LaY2Bi3 in P-3m1; r2SCAN+rVV10; density of states at the Fermi level 0.11 per eV per atom
Eu4Sb2O in I4/mmm; r2SCAN+rVV10; stiffness matrix element C11 109 GPa; stiffness matrix element C12 23.8 GPa; stiffness matrix element C13 25.8 GPa; stiffness matrix element C33 93.9 GPa; stiffness matrix element C44 24.5 GPa; stiffness matrix element C66 38.0 GPa
monoclinic NaC₂O₃N₂H₃ in P2₁/m; DFT (r2SCAN); wavenumber ν̃ of the most intense IR line 3153 cm⁻¹; intensity of the strongest infrared line 5382 km/mol; combined IR intensity of all vibrational modes 10025 km/mol; ωLO,max 3260 cm⁻¹
orthorhombic Ta₄Mo₃Ir in Pmmm; DFT (r2SCAN) (remark: metallic, and in good metals electrons carry most of the heat); ratio of bulk to shear moduli (K/G) 2.48; speed of sound (longitudinal) 5.08 km s⁻¹; shear wave velocity 2.60 km s⁻¹; mean sound velocity vm 2.92 km s⁻¹; θD 341 K; amorphous limit of the lattice thermal conductivity 0.88 W/(m·K)
trigonal Pd₂Fe₇ in P3̄1m; DFT (r2SCAN) (remark: doubtful: the cells may be in different spin or electronic states, so their differences needn't come from the stated change); mean Pd-site bond distance (CN = 12) 2.657 Å
Ba4Y2Cu5FeO14 in Cmmm, (130) surface; DFT (r2SCAN); γ_surf 1.04 J/m^2
tetragonal Zn₂GaPN₄ in I4̄, Mg at the Ga position (Mg_Ga), Δμ from equilibrium with the host's decomposition products; r2SCAN with HSE06 band edges (remark: further charges may be stable); defect formation energy at the valence band maximum (q = 0) 2.47 eV; defect formation energy at the valence band maximum (q = -1) 2.90 eV
rhombohedral gallium monosulfide in R3̄m; DFT (r2SCAN); incompressibility 25 GPa [measured: GaS (P63/mmc): bulk modulus = 37 GPa]